| formula | symmetry | theory | maximum SHG coefficient d for parallel pump and harmonic polarizations at 1064 nm [pm/V] | powder SHG coefficient at 1064 nm [pm/V] | NLO FOM d²/n³ (phase-matched, 1064 nm) [pm²/V²] | effective NLO coefficient at 1064 nm for optimised phase-matching angles [pm/V] |
|---|---|---|---|---|---|---|
| Ca₂NO₆H₃ | P-62m | at 1064 nm, r²SCAN carried to HSE06's gap by Miller's rule | 0.80 | 0.55 | 0.104 | 0.69 |